DFT results

crystal, symmetry, theory, cell volume V [Å³], number of formula units Z
Tl4Al4P4Sb3As, P3m1, DFT (PBE), 451.8, 1